DFT results

Compound  Symmetry  Case  Method  Remark  Result
4H-Se2Sn  -  conduction electrons  r²SCAN+SOC  The undoped crystal's own electrons and holes change the coefficient by 10 μV/K or more up to 10¹⁸ per cm³ at 600 K and up to 10¹⁹ at 900 K, and the second set's often at heavier doping and lower temperature too. Those values hang on the gap, and on giving electrons and holes the same relaxation time. r2SCAN usually makes a gap too narrow. HSE06 gives these bands a gap of 1.03 eV  S (900 K, doping 1e+18 cm⁻³) -349 uV/K; S (900 K, doping 1e+19 cm⁻³) -378 uV/K; S (900 K, doping 1e+20 cm⁻³) -217 uV/K; S (900 K, doping 1e+21 cm⁻³) -85 uV/K
monoclinic Ca4SSeTe2  P2/m, monoclinic  conduction electrons  r²SCAN+SOC  -  S (900 K, doping 1e+18 cm⁻³) -639 uV/K; S (900 K, doping 1e+19 cm⁻³) -441 uV/K; S (900 K, doping 1e+20 cm⁻³) -248 uV/K; S (900 K, doping 1e+21 cm⁻³) -90 uV/K
monoclinic O10Sc2Se3  P21/c, monoclinic  conduction electrons  HSE06  -  S (900 K, doping 1e+18 cm⁻³) -781 uV/K; S (900 K, doping 1e+19 cm⁻³) -582 uV/K; S (900 K, doping 1e+20 cm⁻³) -384 uV/K; S (900 K, doping 1e+21 cm⁻³) -183 uV/K
tetragonal N2ScY  P4/mmm, tetragonal  conduction electrons  HSE06+SOC  -  S (900 K, doping 1e+18 cm⁻³) -562 uV/K; S (900 K, doping 1e+19 cm⁻³) -398 uV/K; S (900 K, doping 1e+20 cm⁻³) -209 uV/K; S (900 K, doping 1e+21 cm⁻³) -69 uV/K
tetragonal O7S3Si2Y4  I41/amd, tetragonal  conduction electrons  r²SCAN+SOC  -  S (900 K, doping 1e+18 cm⁻³) -655 uV/K; S (900 K, doping 1e+19 cm⁻³) -456 uV/K; S (900 K, doping 1e+20 cm⁻³) -258 uV/K
orthorhombic CuKS4Y2  Cmcm, orthorhombic  conduction electrons  r²SCAN+SOC  -  S (900 K, doping 1e+18 cm⁻³) -623 uV/K; S (900 K, doping 1e+19 cm⁻³) -434 uV/K; S (900 K, doping 1e+20 cm⁻³) -240 uV/K; S (900 K, doping 1e+21 cm⁻³) -71 uV/K
rhombohedral As2Ge3Te6  R3m, rhombohedral  valence-band holes  r²SCAN+SOC  The undoped crystal's own electrons and holes change the coefficient by 10 μV/K or more up to 10²⁰ per cm³ at 300 K, up to 10²⁰ at 600 K and up to 10²⁰ at 900 K, and the second set's often at heavier doping and lower temperature too. Those values hang on the overlap, and on giving electrons and holes the same relaxation time. r2SCAN can close a real gap. HSE06 gives these bands no gap  S (900 K, doping 1e+18 cm⁻³) 24 uV/K; S (900 K, doping 1e+19 cm⁻³) 25 uV/K; S (900 K, doping 1e+20 cm⁻³) 34 uV/K
cubic CdMg3Se4  P-43m, cubic  valence-band holes  HSE06+SOC  -  S (900 K, doping 1e+18 cm⁻³) 745 uV/K; S (900 K, doping 1e+19 cm⁻³) 547 uV/K; S (900 K, doping 1e+20 cm⁻³) 351 uV/K; S (900 K, doping 1e+21 cm⁻³) 173 uV/K
cubic AlAs8In7  F-43m, cubic  valence-band holes  r²SCAN+SOC  The undoped crystal's own electrons and holes change the coefficient by 10 μV/K or more up to 10¹⁸ per cm³ at 600 K and up to 10¹⁹ at 900 K, and the second set's often at heavier doping and lower temperature too. Those values, of which some even have their sign reversed, hang on the gap, and on giving electrons and holes the same relaxation time. r2SCAN usually makes a gap too narrow. HSE06 gives these bands a gap of 0.63 eV  S (900 K, doping 1e+18 cm⁻³) -98 uV/K; S (900 K, doping 1e+19 cm⁻³) 316 uV/K; S (900 K, doping 1e+20 cm⁻³) 256 uV/K; S (900 K, doping 1e+21 cm⁻³) 106 uV/K
orthorhombic BeTe2Zn  Pmn21, orthorhombic  conduction electrons  HSE06+SOC  -  S (900 K, doping 1e+18 cm⁻³) -718 uV/K; S (900 K, doping 1e+19 cm⁻³) -520 uV/K; S (900 K, doping 1e+20 cm⁻³) -325 uV/K; S (900 K, doping 1e+21 cm⁻³) -144 uV/K
monoclinic Al7InN8  Cm, monoclinic  valence-band holes  r²SCAN+SOC  -  S (900 K, doping 1e+18 cm⁻³) 842 uV/K; S (900 K, doping 1e+19 cm⁻³) 643 uV/K; S (900 K, doping 1e+20 cm⁻³) 445 uV/K; S (900 K, doping 1e+21 cm⁻³) 251 uV/K
trigonal N3Sc2Y  P-3m1, trigonal  valence-band holes  HSE06+SOC  -  S (900 K, doping 1e+18 cm⁻³) 489 uV/K; S (900 K, doping 1e+19 cm⁻³) 448 uV/K; S (900 K, doping 1e+20 cm⁻³) 258 uV/K; S (900 K, doping 1e+21 cm⁻³) 102 uV/K
monoclinic AgO5TiV  C2/c, monoclinic  valence-band holes  HSE06+SOC  The holes are so heavy that they may hop rather than move in bands, which the calculation assumes  S (900 K, doping 1e+18 cm⁻³) 814 uV/K; S (900 K, doping 1e+19 cm⁻³) 615 uV/K; S (900 K, doping 1e+20 cm⁻³) 417 uV/K; S (900 K, doping 1e+21 cm⁻³) 215 uV/K
Sc2O2Te  I4/mmm  electrons  r²SCAN+SOC  The undoped crystal's own electrons and holes change the coefficient by 10 μV/K or more up to 10¹⁸ per cm³ at 300 K, up to 10²⁰ at 600 K and up to 10²⁰ at 900 K, and the second set's often at heavier doping and lower temperature too. Those values, of which some even have their sign reversed, hang on the gap, and on giving electrons and holes the same relaxation time. r2SCAN usually makes a gap too narrow. HSE06 gives these bands a gap of 0.55 eV  S (900 K, doping 1e+18 cm⁻³) 208 uV/K; S (900 K, doping 1e+19 cm⁻³) 189 uV/K; S (900 K, doping 1e+20 cm⁻³) -43 uV/K; S (900 K, doping 1e+21 cm⁻³) -122 uV/K
Ba2BiSbS5  Cmc21  holes  r²SCAN+SOC  The undoped crystal's own electrons and holes change the coefficient by 10 μV/K or more up to 10²⁰ per cm³ at 300 K, up to 10²⁰ at 600 K and up to 10²⁰ at 900 K, and the second set's often at heavier doping and lower temperature too. Those values hang on the gap, and on giving electrons and holes the same relaxation time. r2SCAN can close a real gap. HSE06 gives these bands a gap of 0.22 eV  S (900 K, doping 1e+18 cm⁻³) 27 uV/K; S (900 K, doping 1e+19 cm⁻³) 34 uV/K; S (900 K, doping 1e+20 cm⁻³) 82 uV/K
monoclinic Ge7Si9  Pm, monoclinic  valence-band holes  r²SCAN+SOC  The undoped crystal's own electrons and holes change the coefficient by 10 μV/K or more up to 10¹⁸ per cm³ at 600 K and up to 10¹⁹ at 900 K, and the second set's often at heavier doping and lower temperature too. Those values hang on the gap, and on giving electrons and holes the same relaxation time. r2SCAN usually makes a gap too narrow. HSE06 gives these bands a gap of 0.95 eV  S (900 K, doping 1e+18 cm⁻³) 151 uV/K; S (900 K, doping 1e+19 cm⁻³) 386 uV/K; S (900 K, doping 1e+20 cm⁻³) 227 uV/K; S (900 K, doping 1e+21 cm⁻³) 78 uV/K